DFT results

1. LiTl₂CuSe₄ (space group I4̄): r2SCAN+rVV10 average volume per atom 26.0 A^3/atom